Compound, Symmetry, Functional, Result
InGaTe3, Cc, r2SCAN+rVV10, elastic stiffness constant C11 53.4 GPa; elastic stiffness constant C12 16.7 GPa; elastic stiffness constant C13 16.2 GPa; elastic stiffness constant C22 48.5 GPa; elastic stiffness constant C23 9.7 GPa; elastic stiffness constant C33 65.8 GPa
TaNb12Al3, Pmmm, r2SCAN meta-GGA, elastic stiffness constant C11 271 GPa; elastic stiffness constant C12 119 GPa; elastic stiffness constant C13 123 GPa; elastic stiffness constant C22 265 GPa; elastic stiffness constant C23 115 GPa; elastic stiffness constant C33 277 GPa
C₅H₉Cl₅MoNO₂, P2₁, r2SCAN+rVV10, elastic stiffness constant C44 5.2 GPa; elastic stiffness constant C55 7.6 GPa; elastic stiffness constant C66 10.4 GPa; elastic stiffness constant C15 -0.2 GPa; elastic stiffness constant C25 0.9 GPa; elastic stiffness constant C35 -1.7 GPa
TaFe5Pt6, Cmmm, r2SCAN meta-GGA, elastic stiffness constant C44 111 GPa; elastic stiffness constant C55 113 GPa; elastic stiffness constant C66 174 GPa
Zn₂Mg₄Y, Cmmm, r2SCAN meta-GGA, elastic stiffness constant C44 49.1 GPa; elastic stiffness constant C55 54.8 GPa; elastic stiffness constant C66 28.4 GPa
NbCu₂EuSr₂O₈, I4/mcm, r2SCAN meta-GGA, elastic stiffness constant C11 302 GPa; elastic stiffness constant C12 104 GPa; elastic stiffness constant C13 77.0 GPa; elastic stiffness constant C33 201 GPa; elastic stiffness constant C44 59.3 GPa; elastic stiffness constant C66 105 GPa
CoCr₂P₃, Pm, r2SCAN meta-GGA, elastic stiffness constant C44 109 GPa; elastic stiffness constant C55 147 GPa; elastic stiffness constant C66 137 GPa; elastic stiffness constant C15 -2.3 GPa; elastic stiffness constant C25 -9.6 GPa; elastic stiffness constant C35 -3.7 GPa
CsC4O3SF9, P21, r2SCAN+rVV10 and r2SCAN, elastic stiffness constant C46 -0.9 GPa
Fe₁₁CrY, Imm2, r2SCAN meta-GGA, elastic stiffness constant C44 60.7 GPa; elastic stiffness constant C55 73.9 GPa; elastic stiffness constant C66 81.8 GPa
PtLa₄SeS₂, P2/m, r2SCAN+rVV10, elastic stiffness constant C11 112 GPa; elastic stiffness constant C12 51.5 GPa; elastic stiffness constant C13 58.7 GPa; elastic stiffness constant C22 127 GPa; elastic stiffness constant C23 62.1 GPa; elastic stiffness constant C33 110 GPa
GaV₈C₄, C2/m, r2SCAN meta-GGA, elastic stiffness constant C44 48.0 GPa; elastic stiffness constant C55 107 GPa; elastic stiffness constant C66 70.8 GPa; elastic stiffness constant C15 14.3 GPa; elastic stiffness constant C25 22.2 GPa; elastic stiffness constant C35 -20.3 GPa
V₂AgF₁₂, P-1, r2SCAN+rVV10, elastic stiffness constant C44 12.3 GPa; elastic stiffness constant C55 14.8 GPa; elastic stiffness constant C66 6.9 GPa; elastic stiffness constant C14 -1.4 GPa; elastic stiffness constant C15 -2.2 GPa; elastic stiffness constant C16 1.9 GPa
Sr7Zr(BO3)6, R-3, r2SCAN meta-GGA, elastic stiffness constant C11 87.5 GPa; elastic stiffness constant C12 18.3 GPa; elastic stiffness constant C13 19.9 GPa; elastic stiffness constant C33 106 GPa; elastic stiffness constant C44 43.6 GPa; elastic stiffness constant C14 -8.1 GPa
MnRhTe4, P2/m, r2SCAN+rVV10, elastic stiffness constant C44 24.2 GPa; elastic stiffness constant C55 15.6 GPa; elastic stiffness constant C66 19.2 GPa; elastic stiffness constant C15 -1.3 GPa; elastic stiffness constant C25 -7.4 GPa; elastic stiffness constant C35 8.5 GPa
RhCoF₆, P-1, r2SCAN+U, elastic stiffness constant C11 67.1 GPa; elastic stiffness constant C12 7.0 GPa; elastic stiffness constant C13 34.5 GPa; elastic stiffness constant C22 63.3 GPa; elastic stiffness constant C23 35.5 GPa; elastic stiffness constant C33 91.8 GPa
Pd₃Fe, P6₃/mmc, r2SCAN meta-GGA, elastic stiffness constant C11 259 GPa; elastic stiffness constant C12 150 GPa; elastic stiffness constant C13 137 GPa; elastic stiffness constant C33 302 GPa; elastic stiffness constant C44 34.3 GPa